Crystal, Symmetry, Theory, Remark, Formation energy [eV per atom]
monoclinic hafnium manganese sulfide Hf2MnS4, C2/m, GGA-PBEsol, -, -1.4
monoclinic TaW6 intermetallic, C2/m, LDA, doubtful: it includes the strain energy of another functional's geometry, 0.0
tetragonal Zr4CuIn3 intermetallic, P4/mmm, rVV10, doubtful: it includes the strain energy of another functional's geometry, -0.2
triclinic MgGaAlTe2Se2, P1, r²SCAN+rVV10, -, -0.8